r2SCAN meta-GGA gives Zn<sub>3</sub>CdKP<sub>3</sub> (R3m, rhombohedral) a total magnetic moment of 0.00 μB/formula unit.